crystal  space group  theory  result
NbSnSSe3  P3m1  optB88-vdW  volume of the unit cell 285.2 Å³; number of atoms in the cell 12; volume per atom 23.77 Å³
cubic Li4Ta5Os4Al3  No. 215  PBE  cell volume V 241.6 Å³; number of atoms in the cell 16; volume per atom 15.10 Å³
tetragonal WO3N  No. 107  r2SCAN+D4  unit cell volume 398.6 Å³; number of atoms in the cell 20
trigonal Ga2CO  No. 156  PET-OMat-S (machine-learned potential)  unit-cell volume 51.09 Å³; number of atoms in the cell 4; volume per atom 12.77 Å³
Sr3PN  Pm-3m  r2SCAN+rVV10  volume of the conventional unit cell (Z = 1) 127.2 Å³; volume per atom 25.45 Å³
Ag5Cu3  I4mm  MACE-MPA-0 (machine-learned potential)  cell volume (Z = 2) 253.4 Å³; volume per atom 15.84 Å³
monoclinic Au2HgGeS3Se  No. 8  PET-OMAD-S (machine-learned potential)  unit-cell volume 363.6 Å³; number of formula units Z 2; volume per atom 22.73 Å³
triclinic CuAgCdSiSe2Te2  No. 1  PBEsol0  cell volume (Z = 1) 206.9 Å³
hexagonal Na4CaOs3O12  No. 174  r2SCAN  unit cell volume 244.4 Å³; number of formula units Z 1
monoclinic V4NiPd  No. 10  HSE06  volume of the unit cell 76.60 Å³; number of formula units Z 1
rhombohedral HfNb4  No. 166  OFR2  volume of the conventional unit cell (hexagonal axes) 275.0 Å³; number of formula units Z 3
monoclinic ordered SbGaS0.5Se2.5  No. 8  HSE06+D3  volume of the conventional unit cell (20 atoms) 490.6 Å³
beta-Ga2O3  C2/m  vdW-DF3-opt2  cell volume V (20 atoms) 215.0 Å³
HfPt5Al4  P4/mmm  r2SCAN  volume of the conventional unit cell (10 atoms) 151.1 Å³
cubic gallium selenide  No. 225  LDA  unit-cell volume (8 atoms) 156.2 Å³
trigonal ScInAl2O6  No. 164  mBEEF  cell volume V (Z = 1) 106.8 Å³
Li4ClF3  Pm-3m  PBEsol  conventional cell volume 86.09 Å³; number of atoms in the cell 8
orthorhombic V6MnCo  No. 65  PBEsol  unit cell volume 576.1 Å³; number of formula units Z 6
orthorhombic NaIn(TeO3)2  No. 61  rev-vdW-DF2  conventional cell volume 1208 Å³; number of atoms in the cell 80; volume per atom 15.10 Å³
monoclinic CsTlZrTe2Se  No. 14  r2SCAN  unit-cell volume 912.5 Å³; number of atoms in the cell 24; volume per atom 38.02 Å³
tetragonal SrAgF4  No. 140  r2SCAN+SOC  unit cell volume 370.0 Å³; number of atoms in the cell 24; volume per atom 15.42 Å³
HfZr2Si2  P4/mbm  r2SCAN  unit cell volume 184.8 Å³; number of atoms in the cell 10
tetragonal Hf3FeIr2  No. 123  r2SCAN  cell volume V 101.0 Å³; number of atoms in the cell 6; volume per atom 16.83 Å³
orthorhombic MnPd2F6  No. 61  r2SCAN+U  unit cell volume 445.7 Å³; number of atoms in the cell 36; volume per atom 12.38 Å³